According to r²SCAN+U, CrZrSbO6 (P-31c) has a largest atomic moment of 2.43 μB, a magnetisation of 0.00 T and a lead of parallel spins over the best other order of -4 meV per magnetic atom.
At the DFT-r2SCAN level, V6ReOs (P4/mmm) shows an interband ε2 (0.5 eV) of 59, an interband ε2 (0.75 eV) of 32, an interband ε2 (1 eV) of 38, an interband ε2 (1.25 eV) of 38, an interband ε2 (1.5 eV) of 29 and an interband ε2 (2 eV) of 26.
According to r²SCAN+rVV10, CrPSe4 (P-1) has a bulk modulus of 20 GPa.
According to DFT-PBEsol, Ba2Hg3Ga (Pmm2) has a lowest optical phonon at the zone centre (negative if imaginary) of 42.46 cm⁻¹.
At the r²SCAN+rVV10 level, Cs3PaPu2Se6 (C2/m) shows a states at the Fermi level of 0.83 per eV per atom.
According to DFT-r2SCAN, LuCu2Si2 (I4/mmm) has a mean interband ε2 from 800 to 2500 nm of 24.
According to PET-MAD-S 1.6 (machine-learned potential), HgInF5 (Cmcm) has a volume of 14.5 Å³/atom.
According to PET-OMat-S (machine-learned potential), InGa4PN3Sb (Cm) has a bulk modulus of 75 GPa.
According to DFT-r2SCAN, Rb3InV2O8 (P-3m1) has an electrons per atom (filled shells, V 3d) of 3.0, a band centre from the valence band top (filled shells, V 3d) of -2.71 eV, an electrons per atom (filled shells, O 2p) of 4.9 and a band centre from the valence band top (filled shells, O 2p) of -1.67 eV.
According to DFT-r2SCAN, neutral V_In (site 1 of 2) in AgIn (P6/mmm) (36-atom simulation cell, In-rich chemical potentials) has a formation energy of 0.68 eV.
According to DFT-r2SCAN, U2Fe12P7 (P-6) has a mean Bader charge (U) of 1.55 e, a mean Bader charge (Fe) of 0.26 e and a mean Bader charge (P) of -0.89 e.
According to DFT-r2SCAN, Mg2NiIr (P4/mmm) has a sizes of spin moments (with spin-orbit coupling, Ni) of 0.30 μB.